optB88-vdW predicts that La4In3 (R-3) has a cell volume V (hexagonal axes) of 1351 Å³ and a number of atoms in the cell of 42.
mBEEF gives Al₃Bi₂Ga₂P₃ (No. 44) a unit-cell volume (Z = 2) of 488.9 Å³.
revTPSS predicts that As₂In₄PSb (No. 25) has a volume of the conventional unit cell (8 atoms) of 235.4 Å³.
PET-OMat-S (machine-learned potential) gives LuRe₆Sn₆ (No. 191) a conventional cell volume (Z = 1) of 247.9 Å³.
r2SCAN meta-GGA gives Cs2CuF6 (I4/mmm) a cell volume of 356.2 Å³ and a number of formula units Z of 2.
PBE+U gives Ba₂F₁₈Mn₇ (No. 2) a unit-cell volume of 393.9 Å³, a number of atoms in the cell of 27 and a volume per atom of 14.59 Å³.
r2SCAN+rVV10 gives potassium hydroxide (No. 36) a unit-cell volume (Z = 4) of 158.8 Å³.
DFT-LDA gives lead monoxide (No. 194) a unit cell volume of 65.74 Å³ and a number of formula units Z of 2.
r2SCAN meta-GGA predicts that GdAg2Zn (Fm-3m) has a conventional cell volume (Z = 4) of 320.0 Å³.
MACE-MPA-0 (machine-learned potential) predicts that Al₂Nb₃W (No. 123) has a volume of the conventional unit cell (6 atoms) of 100.9 Å³.
r2SCAN+U gives F₇V₂ (No. 15) a cell volume V of 514.4 Å³, a number of atoms in the cell of 36 and a volume per atom of 14.29 Å³.
r2SCAN+rVV10 predicts that BiF₄InO (No. 14) has a unit cell volume of 381.1 Å³ and a number of formula units Z of 4.
r2SCAN+rVV10 gives shandite-type Pd₃S₂Tl₂ a unit cell volume (hexagonal axes, 21 atoms) of 413.7 Å³ and a volume per atom of 19.70 Å³.
optB86b-vdW gives SnGeSi6 (Cm) a cell volume (16 atoms) of 356.2 Å³ and a volume per atom of 22.26 Å³.
vdW-DF2 predicts that YFe2SiP (I4mm) has a unit cell volume (10 atoms) of 152.5 Å³ and a volume per atom of 15.25 Å³.
r2SCAN meta-GGA gives Nb2Ru (I4/mmm) a unit cell volume (6 atoms) of 99.16 Å³ and a volume per atom of 16.53 Å³.
r2SCAN+rVV10 predicts that zirconium trichloride (No. 12) has a unit-cell volume (16 atoms) of 407.5 Å³.
PET-MAD-S 1.6 (machine-learned potential) predicts that MgZrIrAl (F-43m) has a conventional cell volume of 268.4 Å³ and a number of formula units Z of 4.
SevenNet-l3i5 (machine-learned potential) gives InGa2AlSb4 (P-42m) a unit-cell volume of 251.8 Å³, a number of formula units Z of 1 and a volume per atom of 31.48 Å³.
DFT (PBEsol) predicts that zinc-blende manganese mononitride has a volume of the unit cell (Z = 4) of 74.24 Å³.
DFT (PBE) gives PbFCl-type BaClF a unit cell volume (Z = 2) of 143.9 Å³.
PET-OMat-S (machine-learned potential) gives NiFe (C2/m) a unit-cell volume (8 atoms) of 89.97 Å³.
r2SCAN meta-GGA gives Ga₂PtRh (No. 225) a unit cell volume (16 atoms) of 227.0 Å³.
r2SCAN meta-GGA predicts that AuCoGeMn (No. 216) has a conventional cell volume of 239.5 Å³ and a number of atoms in the cell of 16.